DFT results

- Ge1 O5 Sr1 Zr1 (C2/c, #15): r2SCAN meta-GGA density 4.87 g/cm³, energy above competing phases -6 meV/atom, cohesive energy 6.18 eV/atom
- V2SbS (R3m): r2SCAN meta-GGA density 6.533 g/cm³, mean distance to the nearest neighbour 2.420 Å, lattice constant a 3.431 Å, lattice constant c 19.13 Å, mean distance from the V site to its 3 nearest neighbours 2.285 Å
- Ni6TlInN2 (Fm-3m): r2SCAN meta-GGA density 10.13 g/cm³, energy above competing phases 34 meV/atom, cohesive energy 4.23 eV/atom, states at Fermi level 0.33 per eV per atom
- Nb2IrPt5 (I4/mmm): r2SCAN meta-GGA density 18.09 g/cm³, mean distance to the nearest neighbour 2.784 Å, lattice constant a 5.567 Å, lattice constant c 8.017 Å, mean distance from Ir to its 12 nearest neighbours 2.801 Å, mean distance from Pt to its 12 nearest neighbours 2.801 Å
- RhPtB2 (C2/m): r2SCAN meta-GGA density 12.50 g/cm³, energy above competing phases 166 meV/atom, cohesive energy 6.01 eV/atom, states at Fermi level 0.46 per eV per atom
- Ir1 Mo1 O6 (P21/c, #14): r2SCAN meta-GGA density 6.27 g/cm³
- amorphous Zn54In31Al15 oxide: r2SCAN+rVV10 (remark: a learned potential made the glass) density 5.62 g/cm³
- CuNiF6 (P-1): r2SCAN+U density 4.55 g/cm³, energy above competing phases 27 meV/atom
- Ti30Nb6WN39 (P-31m): r2SCAN meta-GGA density 6.04 g/cm³, energy above competing phases 28 meV/atom, cohesive energy 6.67 eV/atom, states at Fermi level 0.38 per eV per atom
- Ta2GeC (P63/mmc): r2SCAN meta-GGA density 13.11 g/cm³, energy above competing phases 1 meV/atom, cohesive energy 7.39 eV/atom, states at Fermi level 0.29 per eV per atom
- Cs4Zn6Ga3AlSnBi12 (R3m), no spin: r2SCAN meta-GGA density 7.28 g/cm³, cohesive energy 2.20 eV/atom
- a-Al2O3-Y2O3 (molar ratio 91:9): r2SCAN+rVV10 (remark: a learned potential made the glass) density 3.426 g/cm³, Young's modulus 154.677 GPa, mean coordination of the cations 4.800, mean bond length 1.873 Å, formation energy -3.289 eV/atom
- lanthanum sesquioxide (P63mc, #186), without spin polarization: r2SCAN meta-GGA density 6.49 g/cm³, cohesive energy 6.83 eV/atom; vs expt.: La2O3 (P-3m1): density 6.51 g/cm³ (approximate), cohesive energy 7.052 eV per atom (heats of formation)
- Be3 Pd4 Si1 (Fd-3m, #227): r2SCAN meta-GGA density 8.42 g/cm³, cohesive energy 4.57 eV/atom, states at Fermi level 0.326 per eV per atom
- Cu1 Pt1 (P4/mmm, #123): r2SCAN meta-GGA density 15.94 g/cm³, mean distance to the nearest neighbour 2.637 Å, lattice constant a 2.752 Å, lattice constant c 3.558 Å, mean distance from the Cu site to its 12 nearest neighbours 2.675 Å; vs expt.: Cu1 Pt1 (rhombohedral mineral, R-3m): density 15.63 g/cm³ (calculated from X-ray cell)
- Cu2Ga2SeS3 (C2): r2SCAN meta-GGA density 4.74 g/cm³, energy above competing phases 5 meV/atom, cohesive energy 3.78 eV/atom
- aluminium trifluoride (Pm-3m, #221): r2SCAN meta-GGA density 3.00 g/cm³, energy above competing phases 10 meV/atom, cohesive energy 5.42 eV/atom; vs expt.: AlF3 (R-3c): density 3.197 g/cm³ (293 K), cohesive energy 2067.5 kJ/mol, or 5.3571 eV per atom (298.15 K, enthalpy of atomisation at 298 K)
- Ni1 Si1 Zr2 (P-1, #2): r2SCAN meta-GGA density 6.431 g/cm³, mean distance to the nearest neighbour 2.517 Å
- AgVO2(SeO3) (Pbcm): r2SCAN+U density 4.83 g/cm³, energy above competing phases -14 meV/atom
- δ1-molybdenum mononitride: r2SCAN meta-GGA density 9.02 g/cm³, energy above competing phases 137 meV/atom, states at Fermi level 0.53 per eV per atom; vs expt.: MoN (hexagonal): density 9.18 g/cm³ (theoretical density)
- Ir3 O7 (C2/c, #15): r2SCAN+rVV10 density 10.92 g/cm³, cohesive energy 5.12 eV/atom, states at Fermi level 0.522 per eV per atom
- Zr4TiSiSb2 (I4/mcm): r2SCAN meta-GGA density 7.02 g/cm³, energy above competing phases -25 meV/atom, cohesive energy 5.50 eV/atom, states at Fermi level 0.66 per eV per atom
- ordered K0.75Rb0.25Cl (Cmmm, #65): r2SCAN meta-GGA density 2.206 g/cm³, mean distance to the nearest neighbour 3.161 Å, lattice constant a 9.026 Å, lattice constant b 12.76 Å, lattice constant c 4.506 Å, mean distance from the Rb site to its 6 nearest neighbours 3.246 Å; vs expt.: K0.75Rb0.25Cl (alloy, rock salt, Fm-3m): density 2.218 g/cm³ (300 K, X-ray density)
- Be1 Ni4 Zn3 (P4/mmm, #123): r2SCAN meta-GGA density 8.42 g/cm³, energy above competing phases 7 meV/atom, cohesive energy 3.63 eV/atom, states at Fermi level 0.28 per eV per atom
- CrCo12Sn3 (P4/mmm): DFT (PBEsol) (remark: doubtful) density 9.784 g/cm³, mean distance to the nearest neighbour 2.503 Å, lattice constant a 3.624 Å, lattice constant c 14.41 Å, mean distance from the Co site to its 12 nearest neighbours 2.559 Å
- Cr1 N5 P2 (P1, #1): r2SCAN+rVV10 density 3.05 g/cm³, energy above competing phases 61 meV/atom, cohesive energy 4.84 eV/atom
- a-SiO2–Al2O3–MgO (88.4 mol% SiO2, 5.3 mol% Al2O3, 6.3 mol% MgO): r2SCAN+rVV10 (remark: a learned potential made the glass) density 2.29 g/cm³
- Ca2 Ni1 Si1 (Amm2, #38): r2SCAN meta-GGA density 2.95 g/cm³
- 1T-palladium ditelluride: r2SCAN meta-GGA density 7.99 g/cm³, energy above competing phases -54 meV/atom, cohesive energy 3.21 eV/atom, states at Fermi level 0.47 per eV per atom; vs expt.: density 8.3 g/cm³ (Cd(OH)2 (C6) type, single crystal, X-ray density)
- Ge2 La1 Mn1 (P21/m, #11): r2SCAN meta-GGA density 6.57 g/cm³
- Mo2 O4 Zn1 (F-43m, #216), without spin polarization: r2SCAN meta-GGA density 6.84 g/cm³, cohesive energy 5.21 eV/atom
- a-In2O3–Al2O3–SnO2–ZnO (38.7 mol% In2O3, 29.4 mol% Al2O3, 18.5 mol% SnO2, 13.4 mol% ZnO): r2SCAN+rVV10 (remark: a learned potential made the glass) density 5.60 g/cm³